Simulation summary

r2SCAN+rVV10 predicts that CsTaB2O6 in Pmn21 has a total magnetic moment of 0.00 μB per formula unit.
r2SCAN meta-GGA gives Si7C in P-43m a net magnetic moment of 0.00 μB/formula unit.
HSE06 hybrid DFT gives CoCu2 in #164 a total spin moment per formula unit of 1.99 μB.
DFT (PBEsol) gives Np2Pt2Tl in #127 (remark: not the ground state) a net magnetic moment of 7.44 μB per formula unit.
r2SCAN meta-GGA gives Tc3Ge in #12 a magnetic moment per formula unit of 0.00 μB.
optB86b-vdW predicts that Ge3Te4 in R-3m has a net magnetic moment of 0.00 μB per formula unit.
r2SCAN meta-GGA predicts that TiAuZnAl in #47 has a total spin moment per formula unit of 0.00 μB.
r2SCAN meta-GGA predicts that Ca5Sb3Cl in #193 has a total magnetic moment of 0.00 μB per formula unit.
r2SCAN meta-GGA gives Ca2VInAl2S8 in #111 (remark: another spin order may be lower) a net magnetic moment of 2.00 μB/formula unit.
rev-vdW-DF2 gives PdCrSe4 in #10 (remark: another spin order may be lower) a net magnetic moment of 2.47 μB/formula unit.
r2SCAN+rVV10 gives CsNaTe in P4/nmm a total spin moment of 0.00 μB/formula unit.
DFT (PBEsol) predicts that VFeIrNi in #47 (remark: doubtful) has a net moment of 1.59 μB/formula unit.
SCAN gives vanadium monoselenide (VSe) in #186 (remark: another spin order may be lower) a total magnetic moment of 3.0 μB/formula unit.
r2SCAN meta-GGA predicts that SrAl2GeO6 in #148 has a net magnetic moment of 0.00 μB per formula unit.
B3LYP predicts that NaCl-type cerium monosulfide (remark: in its own antiferromagnetic order) has a net magnetic moment of 0.00 μB/formula unit.
DFT (PBEsol) predicts that Ti2Co3Sn2 in #160 (remark: other calculations of this phase find no net moment) has a magnetic moment of 1.00 μB per formula unit.